Simulation summary

When ScTi2S4 [C2/m] is calculated with r²SCAN, the D(EF) is 0.42 per eV per atom.
When Pd7Zn [I4/mmm] is calculated with r²SCAN, the D(EF) is 1.25 per eV per atom.
When Y6P5F [C2/m] is calculated with r²SCAN, the D(EF) is 0.27 per eV per atom.
When ScZr2Ni9 [P4/mmm] is calculated with r²SCAN, the D(EF) is 0.35 per eV per atom.